Q: What does DFT (PBEsol) give for tetragonal titanium oxide (Ti4O5) (I4/m) (compare: mixture)?
A: The band gap in PBEsol is 0.00 eV.

Task: estimate the DFT (PBEsol) result for rhombohedral zirconium vanadium hydride (ZrV2H3) (R-3m) (compare: mixture).
Answer: band gap in PBEsol 0.00 eV